Within r2SCAN, AlZr₃B₄ (Pmmm, no. 47) is found to have an unscreened Drude plasma energy of 3.58 eV, a lowest principal unscreened plasma frequency of 3.11 eV, a lowest plasmon energy of 19.32 eV, a solar-weighted absorptance of an optically thick sample of 47 %, a T_vis of a 10 nm film of 22 % and a width of the photon-energy range with hyperbolic dispersion of 0.00 eV.

Within r2SCAN, Ru₃BaGe₆ (Cmcm, no. 63) is found to have an unscreened Drude plasma energy of 2.60 eV, a lowest principal unscreened plasma frequency of 0.62 eV, a lowest plasmon energy of 15.67 eV, a solar-weighted absorptance of an optically thick sample of 55 %, a T_vis of a 10 nm film of 29 % and a width of the photon-energy range with hyperbolic dispersion of 0.39 eV.

Ni2AlSi (P63/mmc) was studied in r2SCAN, where its unscreened Drude plasma energy equals 5.86 eV, its lowest principal unscreened plasma frequency equals 4.70 eV, its lowest plasmon energy equals 19.48 eV, its solar-weighted absorptance of an optically thick sample equals 44 %, its T_vis of a 10 nm film equals 26 % and its width of the photon-energy range with hyperbolic dispersion equals 0.00 eV.

Within r2SCAN, Sr5Si6 (Cmmm) is found to have an unscreened Drude plasma energy of 2.66 eV, a lowest principal unscreened plasma frequency of 1.48 eV, a lowest plasmon energy of 12.49 eV, a solar-weighted absorptance of an optically thick sample of 60 %, a T_vis of a 10 nm film of 48 % and a width of the photon-energy range with hyperbolic dispersion of 0.00 eV.